DFT results

| formula | symmetry | case | functional | remark | result | expt. |
|---|---|---|---|---|---|---|
| PbBi6Te10 | R-3m | - | r²SCAN+rVV10 | - | formation energy -0.29 eV/atom | formation enthalpy = -333 kJ/mol (298 K) |
| Ti4Co5In | P4/mmm | - | r2SCAN | - | plasma frequency 3.43 eV; rms Fermi velocity 3.72 ×10⁵ m/s; resistivity times mean free path 16.5 ×10⁻¹⁶ Ω m²; lowest plasma frequency 2.29 eV; highest plasma frequency 3.88 eV; resistivity times mean free path along best axis 13.2 ×10⁻¹⁶ Ω m² | - |
| W2VS3Se3 | Cm | -3% biaxial strain in the (100) plane | r²SCAN+D3(BJ) | - | lattice constant a 15.77 Å; lattice constant b 3.146 Å; lattice constant c 7.128 Å; density 7.595 g/cm³; mean distance to the nearest neighbour 2.405 Å; shortest distance from W to its first shell of neighbours 2.385 Å | - |
| Ba3Ga2Sn4 | C2/m | - | HSE06 | - | calculated band gap 0.00 eV | - |
| TlGeIBr2 | Cm | - | r²SCAN+SOC | - | valence spin splitting 3 meV; valence spin splitting coefficient α 0.28 eV Å; conduction spin splitting 53 meV | - |
| TiNi4P2 | P42/mnm | (001) surface, 7.0 Å film | SOGGA | doubtful: it includes the strain energy of another functional's geometry | surface energy 2.37 J/m2 | - |
| amorphous ZrSiO4 | - | Bi on Zr's site, mean over sites | HSE06 | this method missed its lab check; a learned potential made the glass | vertical level above valence band (charge +1 to 0) 3.19 eV; vertical level below conduction band (charge +1 to 0) 2.39 eV; vertical level above valence band (charge 0 to +1) 0.12 eV; vertical level below conduction band (charge 0 to +1) 5.46 eV; vertical level above valence band (charge 0 to -1) 2.66 eV; vertical level below conduction band (charge 0 to -1) 2.92 eV | - |
| V2Rh3Ir3 | Pmmm | - | r2SCAN | - | plasma frequency 5.36 eV; rms Fermi velocity 5.82 ×10⁵ m/s; resistivity times mean free path 10.7 ×10⁻¹⁶ Ω m²; lowest plasma frequency 5.27 eV; highest plasma frequency 5.42 eV; resistivity times mean free path along best axis 10.2 ×10⁻¹⁶ Ω m² | - |